{"formula": "Ba2LaBiO6", "sg": "C2/m", "xc": "HSE06", "mean atomic volume [Å^3/atom]": 17}
{"formula": "orthorhombic LiSi₄C₂N₃", "sg": "#36", "xc": "r²SCAN", "mean atomic volume [Å^3/atom]": 10}